MgTaMoO6 (space group P42nm) by r²SCAN+U → energy above hull 43 meV/atom, density 6.54 g/cm³, formation energy with spin-orbit coupling -2.717 eV/atom
Fe3As2O8 (space group P-1), +1% biaxial strain in the (001) plane by r²SCAN → calculated band gap 0.44 eV